DFT results

| Compound | Symmetry | Method | Small-sphere absorption in water over the 400–700 nm range [μm²/μm³] | Small-sphere absorption in water over the 700–1350 nm range [μm²/μm³] |
|---|---|---|---|---|
| Hf₃Rh₂CuGaAl₂ | Amm2 | r2SCAN | 13 | 3.4 |
| V3Cr2Ni | P4/mmm | r2SCAN | 7.9 | 4.6 |
| Zr3RuS6 | R-3 | r2SCAN | 15 | 11 |
| ZrRhZn₂ | Pmmn | r2SCAN | 14 | 3.9 |
| Zr₃Pd₂ZnAl₃ | P-62m | r2SCAN | 15 | 3.8 |
| Ca₆Al₂NF | Fm-3m | r2SCAN | 13 | 15 |
| URh6Pb | P4/mmm | r2SCAN | 9.4 | 3.2 |
| Ti₄Mn₃Rh | Pmmm | r2SCAN | 11 | 4.4 |
| GdFe₄Al₈ | I4/mmm | r2SCAN | 15 | 5.5 |
| La₆NTe₅ | C2/m | r²SCAN+rVV10 | 9.6 | 19 |
| Mg₂HfZn₆ | Immm | r2SCAN | 12 | 3.1 |
| MoCr | Pm-3m | r2SCAN | 7.7 | 3.2 |